DFT results

Ti5W (P-62m)
functional: r2SCAN meta-GGA
⟨V_Bader⟩(Ti): 14.0 Å^3
⟨V_Bader⟩(W): 32.0 Å^3

Rb2GeTeSe2 (C2/m)
functional: r2SCAN+rVV10
⟨V_Bader⟩(Rb): 30.0 Å^3
⟨V_Bader⟩(Ge): 17.4 Å^3
⟨V_Bader⟩(Te): 53.0 Å^3
⟨V_Bader⟩(Se): 41.7 Å^3